First-principles data

| formula | space group | method | remark | result |
|---|---|---|---|---|
| hexagonal LiYSn | P-62m | r2SCAN meta-GGA | - | cell volume 214.3 Å³; number of formula units Z 3 |
| BiCuO3 | R3c | r2SCAN meta-GGA | - | cell volume (hexagonal axes) 351.3 Å³; number of atoms in the cell 30; volume per atom 11.71 Å³ |
| tetragonal In7As5Sb2 | I-4m2 | r2SCAN meta-GGA | - | cell volume (Z = 2) 850.2 Å³; volume per atom 30.36 Å³ |
| tetragonal Pb2NbSnO6 | P4/mmm | PET-OMAD-S (machine-learned potential) | - | cell volume (Z = 1) 134.9 Å³ |
| hexagonal Sc3CoAl3Si2 | P-62m | r2SCAN meta-GGA | - | cell volume 147.6 Å³; number of atoms in the cell 9 |
| rhombohedral Ga3B2NP4 | R3m | r2SCAN meta-GGA | - | cell volume (hexagonal axes, 30 atoms) 450.1 Å³; volume per atom 15.00 Å³ |
| tetragonal TiMnIr8 | P4/m | r2SCAN meta-GGA | - | cell volume 142.0 Å³; number of formula units Z 1 |
| orthorhombic ScTiN | Pnma | PET-OMat-S (machine-learned potential) | - | cell volume (12 atoms) 171.6 Å³ |
| triclinic Mg4HfGe3O12 | P-1 | r2SCAN meta-GGA | - | cell volume 194.2 Å³; number of atoms in the cell 20; volume per atom 9.711 Å³ |
| monoclinic WNb5 | C2/m | HSE12s | - | cell volume (12 atoms) 209.0 Å³ |
| cubic Fe7Ir | Im-3m | r2SCAN meta-GGA | - | cell volume (Z = 2) 195.7 Å³; volume per atom 12.23 Å³ |
| tetragonal TmFe2Ge2 | I4/mmm | PET-OMat-S (machine-learned potential) | doubtful: it relaxed to a cell whose proportions differ from the given one's by over 8% | cell volume (10 atoms) 158.4 Å³ |
| tetragonal Cs2Co2Zn4O7 | P4_2/mnm | PBE+U | - | cell volume 437.7 Å³; number of atoms in the cell 30 |
| trigonal TiSn2O6 | P-31m | MACE-MPA-0 (machine-learned potential) | - | cell volume (9 atoms) 105.0 Å³ |
| trigonal Hf3SnS5Te3 | P3m1 | optB88-vdW | - | cell volume (Z = 1) 314.0 Å³ |
| monoclinic Ga2Al3PSb2As2 | C2 | r2SCAN meta-GGA | - | cell volume 987.6 Å³; number of formula units Z 4 |
| cubic MgTi2O4 | Fd-3m | PET-MAD-S 1.6 (machine-learned potential) | - | cell volume (Z = 8) 604.7 Å³ |
| tetragonal Ti3CrC | P4/mmm | r2SCAN meta-GGA | - | cell volume 140.1 Å³; number of atoms in the cell 10; volume per atom 14.01 Å³ |
| B1 ZnO | - | rSCAN | - | cell volume 77.53 Å³; number of atoms in the cell 8; volume per atom 9.691 Å³ |
| HfZrB4 | Pmmm | PET-OMAD-S (machine-learned potential) | - | cell volume (6 atoms) 59.51 Å³ |
| monoclinic LuZrO3F | P2_1 | r2SCAN meta-GGA | - | cell volume 148.3 Å³; number of atoms in the cell 12 |
| orthorhombic SiS2 | - | AM05 | it relaxed far from the starting structure | cell volume 878.8 Å³; number of atoms in the cell 12 |
| rhombohedral RbSr2O6At | R-3 | DFT-LDA | - | cell volume (hexagonal axes) 505.7 Å³; number of atoms in the cell 30 |
| orthorhombic Ga2SSe2 | Imm2 | HSE06 hybrid DFT | - | cell volume (Z = 2) 245.3 Å³ |
| orthorhombic BiTaTeO6 | Pna2_1 | r2SCAN meta-GGA | - | cell volume (36 atoms) 515.2 Å³ |
| orthorhombic CaCl2 | Pnnm | PET-OMAD-S (machine-learned potential) | - | cell volume (6 atoms) 166.0 Å³ |
| CoO2 | I-42d | r2SCAN+U+rVV10 | - | cell volume 205.2 Å³; number of atoms in the cell 12; volume per atom 17.10 Å³ |
| CaGdMg2 | Fm-3m | r2SCAN+rVV10 | - | cell volume (16 atoms) 468.0 Å³; volume per atom 29.25 Å³ |
| orthorhombic tridymite (SiO2) | C222_1 | DFT (PBE) | - | cell volume 376.7 Å³; number of formula units Z 8; volume per atom 15.70 Å³ |
| monoclinic Mn2FeNi | P2/m | CHGNet 0.3.0 (machine-learned potential) | - | cell volume (4 atoms) 42.81 Å³ |
| monoclinic LaTeO4F | C2/m | DFT (PBEsol) | - | cell volume 514.7 Å³; number of formula units Z 4 |
| Sn2HfZrO6 | P4mm | r2SCAN meta-GGA | - | cell volume (10 atoms) 142.4 Å³ |